DFT results

We ran r²SCAN+rVV10 on BaSrZnWO6 in F-43m and found that its magnetic moment is 0.00 μB/formula unit.
When phosphorus trioxide in P2₁/m, #11 is calculated with r²SCAN+rVV10, the net magnetic moment is 0.00 μB per formula unit.
When AlO₅Sr₂Y in Ima2, #46 is calculated with DFT (r2SCAN), the total magnetic moment is 0.00 μB/formula unit.
We ran DFT (r2SCAN) on FeGe₂RhSr in I-4m2, #119 and found that its magnetic moment is 0.00 μB/formula unit.
When Ca4ICl3F4 in P4mm is calculated with vdW-DF3-opt2, the total magnetic moment per formula unit is 0.00 μ_B.
We ran DFT (PBEsol) on Co₂CuPt₃ in P4/mmm, #123 and found that its magnetic moment per formula unit is 4.76 μB.
We ran r²SCAN+U on Ba₂CuF₆ in C2/m, #12 and found that its net moment per formula unit is 0.00 μB.
When CuN₃Zr₂ in R-3m, #166 is calculated with r²SCANh, the net magnetic moment is 0.00 μB/formula unit.
We ran DFT (r2SCAN) on BiGaGe₇O₁₈ in P-42₁m, #113 and found that its magnetic moment is 0.00 μB per formula unit.
We ran DFT (r2SCAN) on C₅Hf₈ in R-3m, #166 and found that its total spin moment is 0.00 μB per formula unit.
When AsCo₃ in Fm-3m, #225 is calculated with DFT (r2SCAN), the total magnetic moment per formula unit is 4.57 μ_B.
When LaMg₅S₁₁Sb₉Se₉ in P1, #1 is calculated with DFT (r2SCAN), the magnetic moment is 0.00 μB per formula unit.
We ran PBE+U on BiCa₂GdO₆ in Fm-3m, #225 (remark: another spin order may be lower) and found that its magnetic moment per formula unit is 7.0 μB.
We ran DFT (r2SCAN) on O₄PtV in I4₁md, #109 and found that its total magnetic moment per formula unit is 0.00 μ_B.
We ran DFT (r2SCAN) on Ga₅Os₃Y₄ in P-1, #2 and found that its total magnetic moment is 0.00 μB/formula unit.
We ran r²SCAN+U on AuCaCu₂O₁₂Tc₄ in Immm, #71 and found that its magnetic moment is 0.00 μB per formula unit.